DFT results

1. YInO3 [P63cm]: DFT (r2SCAN) hole Fröhlich mass 2.9 m_e, Fröhlich-model mass m* of conduction electrons 0.40 m_e
2. Ba3(BO3)As [P6_3/mmc]: DFT (r2SCAN) hole Fröhlich mass 1.4 m_e, Fröhlich-model mass m* of conduction electrons 1.0 m_e
3. Zn3BeSe4 [P-43m]: DFT (r2SCAN) hole Fröhlich mass 0.78 m_e, Fröhlich-model mass m* of conduction electrons 0.16 m_e
4. wurtz-stannite Cu2MgSiSe4: DFT (r2SCAN) hole Fröhlich mass 0.92 m_e, Fröhlich-model mass m* of conduction electrons 0.17 m_e
5. MgZn2N2 [P-3m1]: DFT (r2SCAN) hole Fröhlich mass 0.90 m_e, Fröhlich-model mass m* of conduction electrons 0.11 m_e
6. dolomite (CaMg(CO3)2): DFT (r2SCAN) hole Fröhlich mass 9.4 m_e, Fröhlich-model mass m* of conduction electrons 1.9 m_e
7. chalcopyrite CuAlTe2: DFT (r2SCAN) hole Fröhlich mass 0.50 m_e, Fröhlich-model mass m* of conduction electrons 0.17 m_e
8. AuP [Imma]: DFT (r2SCAN) hole Fröhlich mass 0.52 m_e, Fröhlich-model mass m* of conduction electrons 0.23 m_e